formula	space group	system	method	remark	result
cubic Cs4B6Bi3Sb8	F23	-	HSE06 hybrid DFT	-	calculated direct band gap 1.03 eV; ρ_calc 4.69 g cm⁻³; formation energy with respect to competing phases 24 meV per atom
orthorhombic TaMoAs2	Imm2	-1% isotropic strain within the (100) plane	GGA-PBEsol	-	EPC constant λ 0.312; mean free path of electrons at 300 K 7.877 nm
cubic ZrAuGa	F-43m	under uniaxial strain of +1.5% in the [001] direction	PBEsol on HSE06 bands + SOC	doubtful	hole mobility parallel to the applied stress at 300 K 72.75 cm² V⁻¹ s⁻¹
BaFe2Se4	I4/m	-	r2SCAN meta-GGA	-	bulk modulus B 27 GPa